First-principles data

Formula; Symmetry; Case; Functional; Result
Zn2Ba2O2TeSe; P3m1; (11-20) facet, Zn2Ba2O2TeSe termination above Zn2Ba2O2TeSe; r2SCAN meta-GGA; mean in-plane tensile surface stress -0.2 N/m
ordered Mg0.5Zn0.5S0.5Se0.25Te0.25; Pm; 2/2 superlattice; AM05; calculated energy gap 1.36 eV
Al5InNP3As2; Pm; -; PET-OMAD-S (machine-learned potential); elastic Debye temperature θD 413.2 K
ZrTaSn2S8 (zirconium tantalum tin sulfide); P2/m; (100) plane strained biaxially by +2.4%; rev-vdW-DF2; mean atomic volume 23.0 Å3/atom
MgZrTi3S8 (magnesium zirconium titanium sulfide); R-3m; -; r2SCAN meta-GGA; "shear modulus 35.4 GPa; tensile modulus 86.6 GPa; Poisson's ratio ν 0.22; mass density 3.25 g/cm³; hydrostatic bulk modulus 49.5 GPa; universal anisotropic index 1.0"
SnNb5Se8 (tin niobium selenide); C2/m; -; r2SCAN meta-GGA; DOS at the Fermi level 0.37 per eV per atom
SnMoVTiS8; P2/m; -; r2SCAN+rVV10; "DOS within ~0.4 eV of EF 0.400 states/eV per atom; electron spin polarization in an energy window around EF 66.10 %; max. atomic spin moment ms 1.324 μB"
La2Ni2SbP; P-6m2; -; r2SCAN meta-GGA; heat of formation -1.07 eV atom⁻¹
Al2Cs2As2S; C2/m; 6 GPa; HSE06 hybrid DFT; calculated energy gap 2.17 eV
K-Cd-Sn compound K2CdSn; Cmcm; -; r2SCAN meta-GGA; bulk modulus B0 15 GPa
W-Rh-Al compound W2RhAl; I4/mmm; -; DFT (PBEsol); lowest zone-center optical phonon frequency (negative if imaginary) 128.6 cm⁻¹
CaAgSi2 (calcium silver silicide); Cmcm; -; r2SCAN meta-GGA; magnetic moment per atom 0.00 μ_B/atom
Ag2Pt(NH3)4(C2O4)2; P21/c; -; r2SCAN+rVV10; "first-neighbor distance r(N–H) 1.01 Å; first-neighbor distance r(C–O) 1.23 Å; first-neighbor distance r(Pt–O) 2.01 Å; first-neighbor distance r(Ag–N) 2.12 Å"
löllingite (FeAs2); -; -; HSE06 + SOC; thermoelectric power of the undoped crystal at 900 K with density-of-states scattering 438 uV/K
Cs6Fe2O5; Cm; -; r2SCAN+U+rVV10; "first-neighbor distance r(Fe–O) 1.87 Å; first-neighbor distance r(Cs–O) 2.86 Å"
KBrF6; R-3m; -; DFT (PBEsol); heat of formation -1.60 eV atom⁻¹